formula & space group & functional & remark & result & expt. \\
\hline
amorphous Si40B34Al26 oxide & - & r2SCAN+rVV10 & a learned potential made the glass & density 2.155 g/cm^3; elastic modulus 54.685 GPa; avg. CN of cations 3.723; avg. bond length 1.591 Å; energy of formation from the elements -2.840 eV/atom & - \\
V2Pd3Pt3 & Pmmm & r²SCAN & - & density 14.35 g/cm^3; average nearest-neighbor distance 2.726 Å; lattice constant a 3.844 Å; b 3.867 Å; cell length c 7.836 Å; mean distance d$_{avg}$ of the 12 nearest atoms from the V site 2.741 Å & - \\
amorphous germanium tantalum oxide (Ta/(Ge+Ta) = 0.5) & - & r2SCAN+rVV10 & a learned potential made the glass & density 5.81 g/cm^3 & - \\
Nb8Mo & Fmmm & r2SCAN+rVV10 & - & density 8.80 g/cm^3; decomposition energy ΔE$_d$ (compound minus competing phases) 6 meV/atom; cohesive energy 6.71 eV/atom; DOS at the Fermi level 1.19 per eV per atom & - \\
MoIn$_6$O$_{12}$ & R$\bar{3}$ & r2SCAN+rVV10 & - & density 7.00 g/cm^3; decomposition energy ΔE$_d$ (compound minus competing phases) 11 meV/atom; cohesive energy 4.86 eV/atom & - \\
ordered In$_{0.5}$Ga$_{0.5}$N & Pmc2$_1$ & r²SCAN & - & density 6.61 g/cm^3; decomposition energy ΔE$_d$ (compound minus competing phases) 33 meV/atom; cohesive energy 4.05 eV/atom & - \\
PtFe$_2$ & C2/m & GGA-PBEsol & - & density 13.15 g/cm^3; average nearest-neighbor distance 2.503 Å; lattice constant a 8.990 Å; b 2.783 Å; cell length c 6.627 Å; lattice angle β of the conventional cell 110.8 degrees & - \\
InNaMg$_2$Se$_4$ & Cm & HSE & - & density 3.690 g/cm^3; average nearest-neighbor distance 2.586 Å; lattice constant a 15.69 Å; b 4.272 Å; cell length c 7.534 Å; lattice angle β of the conventional cell 116.5 degrees & - \\
ZnOsSr$_2$O$_6$ & C2/m & r²SCAN & - & density 7.027 g/cm^3; average nearest-neighbor distance 2.063 Å; lattice constant a 9.689 Å; b 5.584 Å; cell length c 5.655 Å; lattice angle β of the conventional cell 125.5 degrees & - \\
Nb$_3$Ta$_2$BaRbO$_9$ & P4mm & r²SCAN & - & density 7.93 g/cm^3; decomposition energy ΔE$_d$ (compound minus competing phases) 29 meV/atom; cohesive energy 6.68 eV/atom; DOS at the Fermi level 0.20 per eV per atom & - \\
Al$_2$Ca$_3$As$_4$ & C2/c & r2SCAN+rVV10 & - & density 3.66 g/cm^3; decomposition energy ΔE$_d$ (compound minus competing phases) -23 meV/atom; cohesive energy 4.08 eV/atom & density = 3.71 g/cm³ (X-ray density, X-ray diffraction) \\
amorphous hafnium zirconium lanthanum oxide (Zr/(Hf+Zr+La) = 0.29, La/(Hf+Zr+La) = 0.23) & - & r2SCAN+rVV10 & a learned potential made the glass & density 7.464 g/cm^3; elastic modulus 125.867 GPa; avg. CN of cations 6.505; avg. bond length 2.208 Å; energy of formation from the elements -3.731 eV/atom & - \\